Within r²SCAN+rVV10, 3R-molybdenum sulfoselenide (MoSeS) is found to have an equilibrium volume at 300 K of 19.43 Å3/atom, a density at 300 K of 5.90 g cm⁻³, a B_static of 39 GPa, a bulk modulus of elasticity at 0 K of 38 GPa, a bulk modulus of elasticity at 300 K of 36 GPa and a constant-pressure heat capacity at 300 K of 66.0 J/(mol K). Within PBEsol+DMFT, monoclinic Co₂PdPtNi₈ [C2/m] is found to have a γ of 266.2 mJ/(mol K²). Within PBEsol+DMFT, rhombohedral NiTe (nickel monotelluride) [R3m] is found to have a γ of 3.410 mJ/(mol K²). monoclinic Ba₂UCu₂As₄ [C2/m] was studied in r²SCAN+rVV10, where its energy above hull (E_hull) equals 2 meV/atom, its crystal binding energy relative to isolated atoms equals 4.35 eV atom⁻¹, its total DOS at the Fermi energy equals 0.58 per eV per atom, its band-structure Sommerfeld coefficient γ_band equals 12.24 mJ/(mol K²), its volumetric mass density equals 7.00 g cm⁻³ and its formation enthalpy with spin-orbit coupling equals -0.917 eV atom⁻¹.